Simulation summary

r²SCAN run on CuBiO2 (C2/m, monoclinic) finished: cell volume = 274.9 Å³, number of formula units Z = 4
PBE run on LaAu (Pm-3m, cubic) finished: unit-cell volume (2 atoms) = 54.30 Å³, volume per atom = 27.15 Å³
PBE run on GaAl2NAs2 (P3m1, trigonal) finished: cell volume V = 113.5 Å³, number of atoms in the cell = 6
LDA run on CaY2O4 (Fd-3m, cubic) finished: unit cell volume = 845.1 Å³, number of atoms in the cell = 56, volume per atom = 15.09 Å³